Simulation summary

| crystal | symmetry | method | result |
|---|---|---|---|
| BC2N | #17 | MS2 | unit cell volume (8 atoms) 46.52 Å³ |
| K2Na3Ag3Se4 | #8 | SevenNet-0 (machine-learned potential) | unit cell volume 704.0 Å³; number of formula units Z 2 |
| RbCdYBr6 | #149 | r²SCAN+D3(BJ)-ATM | unit cell volume (9 atoms) 331.6 Å³ |
| double perovskite Ba2ScTaO6 | Fm-3m | r²SCAN+rVV10 | unit cell volume (Z = 4) 553.7 Å³ |